Calculated properties

## ZnAg$_{2}$Ba$_{2}$O$_{2}$Se$_{2}$ (space group Cmce), holes
r2SCAN+SOC results
Seebeck coefficient at 900 K (doping 1e+18 per cm³): 681 μV/K
Seebeck coefficient at 900 K (doping 1e+19 per cm³): 484 μV/K
Seebeck coefficient at 900 K (doping 1e+20 per cm³): 291 μV/K
Seebeck coefficient at 900 K (doping 1e+21 per cm³): 124 μV/K

## AuInO2 (space group R-3m), electrons
r2SCAN+SOC results
remark: The undoped crystal's own electrons and holes change the coefficient by 10 μV/K or more up to 10¹⁸ per cm³ at 300 K, up to 10¹⁹ at 600 K and up to 10²⁰ at 900 K, and the second set's often at heavier doping and lower temperature too. Those values, of which some even have their sign reversed, hang on the gap, and on giving electrons and holes the same relaxation time. r2SCAN usually makes a gap too narrow. HSE06 gives these bands a gap of 0.95 eV
Seebeck coefficient at 900 K (doping 1e+18 per cm³): 10 μV/K
Seebeck coefficient at 900 K (doping 1e+19 per cm³): -10 μV/K
Seebeck coefficient at 900 K (doping 1e+20 per cm³): -108 μV/K

## NbSiSb (space group P4/nmm), holes
r2SCAN+SOC results
remark: The undoped crystal's own electrons and holes change the coefficient by 10 μV/K or more up to 10²¹ per cm³ at 300 K, up to 10²¹ at 600 K and up to 10²¹ at 900 K, and the second set's often at heavier doping and lower temperature too. Those values, of which some even have their sign reversed, hang on the overlap, and on giving electrons and holes the same relaxation time. HSE06 gives these bands no gap
Seebeck coefficient at 900 K (doping 1e+18 per cm³): -8 μV/K
Seebeck coefficient at 900 K (doping 1e+19 per cm³): -8 μV/K
Seebeck coefficient at 900 K (doping 1e+20 per cm³): -7 μV/K
Seebeck coefficient at 900 K (doping 1e+21 per cm³): 4 μV/K

## SiP$_{2}$Se$_{6}$ (space group R3), electrons
r2SCAN+SOC results
Seebeck coefficient at 900 K (doping 1e+18 per cm³): -530 μV/K
Seebeck coefficient at 900 K (doping 1e+19 per cm³): -340 μV/K
Seebeck coefficient at 900 K (doping 1e+20 per cm³): -191 μV/K
Seebeck coefficient at 900 K (doping 1e+21 per cm³): -119 μV/K

## stannite SnBeCu$_{2}$S$_{4}$, holes
r2SCAN+SOC results
remark: The undoped crystal's own electrons and holes change the coefficient by 10 μV/K or more up to 10¹⁹ per cm³ at 600 K and up to 10²⁰ at 900 K, and the second set's often at heavier doping and lower temperature too. Those values, of which some even have their sign reversed, hang on the gap, and on giving electrons and holes the same relaxation time. r2SCAN usually makes a gap too narrow. HSE06 gives these bands a gap of 1.16 eV
Seebeck coefficient at 900 K (doping 1e+18 per cm³): -118 μV/K
Seebeck coefficient at 900 K (doping 1e+19 per cm³): -2 μV/K
Seebeck coefficient at 900 K (doping 1e+20 per cm³): 302 μV/K
Seebeck coefficient at 900 K (doping 1e+21 per cm³): 169 μV/K

## α-MgSO$_{4}$, electrons
r2SCAN+SOC results
Seebeck coefficient at 900 K (doping 1e+18 per cm³): -547 μV/K
Seebeck coefficient at 900 K (doping 1e+19 per cm³): -350 μV/K
Seebeck coefficient at 900 K (doping 1e+20 per cm³): -166 μV/K

## Hg$_{2}$As$_{3}$Br (space group C2/c), electrons
HSE06+SOC results
Seebeck coefficient at 900 K (doping 1e+18 per cm³): -607 μV/K
Seebeck coefficient at 900 K (doping 1e+19 per cm³): -410 μV/K
Seebeck coefficient at 900 K (doping 1e+20 per cm³): -223 μV/K
Seebeck coefficient at 900 K (doping 1e+21 per cm³): -74 μV/K

## IrSnS (space group P2$_{1}$/c), holes
HSE06+SOC results
Seebeck coefficient at 900 K (doping 1e+18 per cm³): 281 μV/K
Seebeck coefficient at 900 K (doping 1e+19 per cm³): 364 μV/K
Seebeck coefficient at 900 K (doping 1e+20 per cm³): 193 μV/K
Seebeck coefficient at 900 K (doping 1e+21 per cm³): 84 μV/K

## BaZr2O5 (space group C2/m), electrons
r2SCAN+SOC results
Seebeck coefficient at 900 K (doping 1e+18 per cm³): -664 μV/K
Seebeck coefficient at 900 K (doping 1e+19 per cm³): -466 μV/K
Seebeck coefficient at 900 K (doping 1e+20 per cm³): -271 μV/K
Seebeck coefficient at 900 K (doping 1e+21 per cm³): -99 μV/K

## SrYO(BO3) (space group Pnma), holes
r2SCAN+SOC results
Seebeck coefficient at 900 K (doping 1e+18 per cm³): 816 μV/K
Seebeck coefficient at 900 K (doping 1e+19 per cm³): 618 μV/K
Seebeck coefficient at 900 K (doping 1e+20 per cm³): 420 μV/K
Seebeck coefficient at 900 K (doping 1e+21 per cm³): 222 μV/K

## cubic Na$_{3}$SbS$_{4}$, electrons
HSE06+SOC results
Seebeck coefficient at 900 K (doping 1e+18 per cm³): -686 μV/K
Seebeck coefficient at 900 K (doping 1e+19 per cm³): -488 μV/K
Seebeck coefficient at 900 K (doping 1e+20 per cm³): -296 μV/K
Seebeck coefficient at 900 K (doping 1e+21 per cm³): -129 μV/K

## C12H8O14Sr2 (space group P-1), electrons
HSE06+SOC results
remark: The electrons are so heavy that they may hop rather than move in bands, which the calculation assumes
Seebeck coefficient at 900 K (doping 1e+18 per cm³): -734 μV/K
Seebeck coefficient at 900 K (doping 1e+19 per cm³): -535 μV/K
Seebeck coefficient at 900 K (doping 1e+20 per cm³): -335 μV/K
Seebeck coefficient at 900 K (doping 1e+21 per cm³): -121 μV/K

## ZrBaO$_{3}$ (space group R$\bar{3}$c), electrons
HSE06+SOC results
Seebeck coefficient at 900 K (doping 1e+18 per cm³): -689 μV/K
Seebeck coefficient at 900 K (doping 1e+19 per cm³): -491 μV/K
Seebeck coefficient at 900 K (doping 1e+20 per cm³): -297 μV/K
Seebeck coefficient at 900 K (doping 1e+21 per cm³): -129 μV/K

## BaTeS2 (space group Imm2), electrons
HSE06+SOC results
Seebeck coefficient at 900 K (doping 1e+18 per cm³): -718 μV/K
Seebeck coefficient at 900 K (doping 1e+19 per cm³): -520 μV/K
Seebeck coefficient at 900 K (doping 1e+20 per cm³): -325 μV/K
Seebeck coefficient at 900 K (doping 1e+21 per cm³): -151 μV/K

## SbSeI (space group Pnma), electrons
HSE06+SOC results
Seebeck coefficient at 900 K (doping 1e+18 per cm³): -628 μV/K
Seebeck coefficient at 900 K (doping 1e+19 per cm³): -430 μV/K
Seebeck coefficient at 900 K (doping 1e+20 per cm³): -235 μV/K
Seebeck coefficient at 900 K (doping 1e+21 per cm³): -67 μV/K

## ScAsS$_{3}$ (space group Pnma), holes
r2SCAN+SOC results
remark: The undoped crystal's own electrons and holes change the coefficient by 10 μV/K or more up to 10¹⁸ per cm³ at 900 K, and the second set's often at heavier doping and lower temperature too. Those values hang on the gap, and on giving electrons and holes the same relaxation time. r2SCAN usually makes a gap too narrow. HSE06 gives these bands a gap of 1.58 eV
Seebeck coefficient at 900 K (doping 1e+18 per cm³): 228 μV/K
Seebeck coefficient at 900 K (doping 1e+19 per cm³): 501 μV/K
Seebeck coefficient at 900 K (doping 1e+20 per cm³): 313 μV/K
Seebeck coefficient at 900 K (doping 1e+21 per cm³): 130 μV/K